DFT results

When the Mössbauer signal from 121Sb nuclei in Pb2TmSbO6 (space group C2/m) is calculated with r²SCAN, the isomeric shift of Sb referred to InSb is 8.42 mm/s.
When the Mössbauer signal from 121Sb nuclei in Pd8SbP2 (space group C2/m) is calculated with r²SCAN, the isomeric shift of Sb referred to InSb is 1.37 mm/s, the Sb Mössbauer quadrupole coupling constant e²qQ is 4.42 mm/s, the electric field gradient V_zz at Sb is 10.1 ×10²¹ V/m² and the antimony electric field gradient (EFG) asymmetry parameter is 0.97.
We ran r²SCAN+rVV10 on the Mössbauer signal from 121Sb nuclei in SbH (space group C2/m) and found that its isomeric shift of Sb referred to InSb is -2.37 mm/s, its Sb Mössbauer quadrupole coupling constant e²qQ is 6.00 mm/s, its electric field gradient V_zz at Sb is -13.7 ×10²¹ V/m² and its antimony electric field gradient (EFG) asymmetry parameter is 0.02.
We ran r²SCAN+rVV10 on the Mössbauer signal from 121Sb nuclei in BaSnSb2 (space group I4/mcm) and found that its isomeric shift of Sb referred to InSb is -0.50 mm/s, its Sb Mössbauer quadrupole coupling constant e²qQ is 16.57 mm/s, its electric field gradient V_zz at Sb is -37.8 ×10²¹ V/m² and its antimony electric field gradient (EFG) asymmetry parameter is 0.43.
When the Mössbauer signal from 121Sb nuclei in Zn2CrSbO6 (space group P2_1/m) is calculated with r²SCAN, the isomeric shift of Sb referred to InSb is 7.87 mm/s, the Sb Mössbauer quadrupole coupling constant e²qQ is -7.13 mm/s, the electric field gradient V_zz at Sb is 16.3 ×10²¹ V/m² and the antimony electric field gradient (EFG) asymmetry parameter is 0.11.
When the Mössbauer signal from 121Sb nuclei in Ba6Sb2PS (space group P2_1/c) is calculated with r²SCAN+rVV10, the isomeric shift of Sb referred to InSb is 0.95 mm/s, the Sb Mössbauer quadrupole coupling constant e²qQ is 2.38 mm/s, the electric field gradient V_zz at Sb is -5.44 ×10²¹ V/m² and the antimony electric field gradient (EFG) asymmetry parameter is 0.69.
We ran r²SCAN+rVV10 on the Mössbauer signal from 121Sb nuclei in CaGaSb (space group Pnma) and found that its isomeric shift of Sb referred to InSb is 0.89 mm/s, its Sb Mössbauer quadrupole coupling constant e²qQ is 8.23 mm/s, its electric field gradient V_zz at Sb is -18.8 ×10²¹ V/m² and its antimony electric field gradient (EFG) asymmetry parameter is 0.29.
When the 121Sb Mössbauer spectrum of Fe2Pd8Sb (space group C2/m) is calculated with r²SCAN, the isomeric shift of Sb referred to InSb is 1.34 mm/s, the Sb Mössbauer quadrupole coupling constant e²qQ is 4.12 mm/s, the electric field gradient V_zz at Sb is -9.40 ×10²¹ V/m² and the antimony electric field gradient (EFG) asymmetry parameter is 0.19.
When the Mössbauer signal from 121Sb nuclei in La12Ni6Sb (space group Im-3) is calculated with r²SCAN, the isomeric shift of Sb referred to InSb is 1.02 mm/s and the Sb Mössbauer quadrupole coupling constant e²qQ is 0.00 mm/s.
When the Mössbauer signal from 121Sb nuclei in Nb12Sn3Sb (space group Pmmm) is calculated with r²SCAN, the isomeric shift of Sb referred to InSb is 3.25 mm/s and the Sb Mössbauer quadrupole coupling constant e²qQ is -0.01 mm/s.
When the Mössbauer signal from 121Sb nuclei in Tl2AuSbBr6 (space group P1) is calculated with r²SCAN+rVV10, the isomeric shift of Sb referred to InSb is -9.28 mm/s, the Sb Mössbauer quadrupole coupling constant e²qQ is -0.70 mm/s, the electric field gradient V_zz at Sb is 1.60 ×10²¹ V/m² and the antimony electric field gradient (EFG) asymmetry parameter is 0.83.
We ran r²SCAN+rVV10 on the Mössbauer signal from 121Sb nuclei in C3H9Cl3GaSb (space group Pnma) and found that its isomeric shift of Sb referred to InSb is 2.40 mm/s, its Sb Mössbauer quadrupole coupling constant e²qQ is 4.21 mm/s, its electric field gradient V_zz at Sb is -9.61 ×10²¹ V/m² and its antimony electric field gradient (EFG) asymmetry parameter is 0.17.
When the 121Sb Mössbauer spectrum of PrPdSb (space group P63/mmc) is calculated with r²SCAN, the isomeric shift of Sb referred to InSb is 2.12 mm/s, the Sb Mössbauer quadrupole coupling constant e²qQ is 3.46 mm/s, the electric field gradient V_zz at Sb is -7.88 ×10²¹ V/m² and the antimony electric field gradient (EFG) asymmetry parameter is 0.00.
We ran r²SCAN+rVV10 on the Mössbauer signal from 121Sb nuclei in Au2SbF8 (space group C2/m) and found that its isomeric shift of Sb referred to InSb is 9.57 mm/s, its Sb Mössbauer quadrupole coupling constant e²qQ is -9.83 mm/s, its electric field gradient V_zz at Sb is 22.4 ×10²¹ V/m² and its antimony electric field gradient (EFG) asymmetry parameter is 0.08.
When the Mössbauer signal from 121Sb nuclei in Ca2Rh5Ga2Sb (space group P4/mbm) is calculated with r²SCAN, the isomeric shift of Sb referred to InSb is 2.32 mm/s, the Sb Mössbauer quadrupole coupling constant e²qQ is -4.45 mm/s, the electric field gradient V_zz at Sb is 10.2 ×10²¹ V/m² and the antimony electric field gradient (EFG) asymmetry parameter is 0.00.
We ran r²SCAN+rVV10 on the Mössbauer signal from 121Sb nuclei in Mg2InSb2 (space group P-3m1) and found that its isomeric shift of Sb referred to InSb is 0.54 mm/s, its Sb Mössbauer quadrupole coupling constant e²qQ is -1.73 mm/s, its electric field gradient V_zz at Sb is 3.95 ×10²¹ V/m² and its antimony electric field gradient (EFG) asymmetry parameter is 0.00.